{"compound": "cubic PrNaTe2", "space_group": "Fd-3m", "system": "vanadium dopant on a Pr site", "method": "r²SCAN+rVV10 with HSE06 band edges", "300 K emission peak width (FWHM) for capture of a CBM electron by the 0 charge state [eV]": 0.29}
{"compound": "rhombohedral MgGeN2", "space_group": "R3m", "system": "uniaxially strained by +1% along [0001]", "method": "TPSS", "cell volume per atom [Å³/atom]": 12.1}
{"compound": "Sr2Pd3ZnGa4", "space_group": "P-4m2", "method": "r2SCAN", "mean Bader effective charge Q_B of Sr [e]": 1.41, "mean Bader effective charge Q_B of Pd [e]": -0.97, "mean Bader effective charge Q_B of Zn [e]": -0.16, "mean Bader effective charge Q_B of Ga [e]": 0.07}
{"compound": "trigonal GaBaIO6", "space_group": "P312", "method": "HSE06", "calculated minimum direct band gap [eV]": 4.53, "calculated electronic band gap E_g with SOC included [eV]": 4.44, "calculated minimum direct band gap with spin-orbit coupling [eV]": 4.52}